Simulation summary

At the r2SCAN level, AuRhLa3 (space group Cmcm, no. 63) shows a wavelength at the reflectance minimum of 450 nm and a R_min at the reflectivity dip of 40 %. At the r2SCAN level, dihafnium nitride (Hf2N) (space group P-3m1, no. 164) shows a n(Hf 5d) per atom summed over filled states of 2.7, an occupied Hf 5d band center relative to the Fermi level of -2.22 eV, a n(N 2p) per atom summed over filled states of 4.1 and an occupied N 2p band center relative to the Fermi level of -5.26 eV. At the PBEsol level, Hg4SSeTe2 (space group R3m) (on the lattice of Cd4SSeTe2) shows a density of states within about 0.2 eV of the Fermi energy of 0.062 states/eV per atom. According to r2SCAN, MgHfZr (space group P4/nmm) has a PDOS(E_F) of hafnium 5d orbitals per eV per atom of Hf of 0.87 and a PDOS(E_F) of zirconium 4d orbitals per eV per atom of Zr of 1.07.